Computed values

Crystal	Space group	Functional	Remark	Result
Mg4KAs3	P4/mmm	GGA-PBEsol	-	unit-cell volume (8 atoms) 200.7 Å³; volume per atom 25.09 Å³
BaNiZnAs2	I-4m2	GGA-PBEsol	-	unit-cell volume (Z = 2) 202.5 Å³
ordered Ga0.625Sc0.375N	P3m1	r2SCAN+rVV10	-	unit-cell volume 198.7 Å³; number of atoms in the cell 16; volume per atom 12.42 Å³
Ti8RuCu2Te	C2/m	HSE06+D3	-	unit-cell volume (Z = 2) 360.2 Å³
Ge5C	Imm2	GGA-PBE	-	unit-cell volume (12 atoms) 233.7 Å³
Nb4Ag2O11	R3c	r²SCAN	-	unit-cell volume (hexagonal axes, Z = 6) 1243 Å³
ZnHg2O3	Pc	r2SCAN+rVV10	-	unit-cell volume (Z = 8) 697.0 Å³
WBa4N4	C2/c	r²SCAN	-	unit-cell volume (Z = 4) 812.2 Å³
Ag2Sr6O	P21/c	r²SCAN	-	unit-cell volume 620.6 Å³; number of atoms in the cell 18
Al2In4P3Sb2As	R3	PET-OMat-S (machine-learned potential)	-	unit-cell volume (hexagonal axes, Z = 3) 1003 Å³
Nb6GaAl	Pm-3	r²SCAN	-	unit-cell volume 138.3 Å³; number of formula units Z 1; volume per atom 17.29 Å³
Na4Co2O5	P21/c	PBE+U	-	unit-cell volume (Z = 2) 294.6 Å³
BaAuSeF	P4/nmm	r²SCAN	-	unit-cell volume (8 atoms) 176.7 Å³
Y2HfIr3	P4/mmm	GGA-PBEsol	-	unit-cell volume (6 atoms) 111.7 Å³
BiTl3O3	R3m	rev-vdW-DF2	-	unit-cell volume (hexagonal axes) 439.5 Å³; number of atoms in the cell 21; volume per atom 20.93 Å³
V3MnAg2O8	R3m	GGA-PBE	not the ground state	unit-cell volume (hexagonal axes, Z = 3) 498.4 Å³